## Rb2Ag2SeS (space group Amm2)
r2SCAN+rVV10 shifted to the HSE06 gap results
n(0): 2.07
electronic contribution to the dielectric constant: 4.29
index of refraction at 589 nm: 2.22
double refraction at long wavelengths: 0.393
birefringence (λ = 589 nm): 0.568
energy at which direct absorption first reaches 1 per micrometre: 2.81 eV

## RbPO3 (space group Cmcm)
r2SCAN shifted to the HSE06 gap results
n(0): 1.48
electronic contribution to the dielectric constant: 2.20
index of refraction at 589 nm: 1.49
double refraction at long wavelengths: 0.026
birefringence (λ = 589 nm): 0.027
νd: 79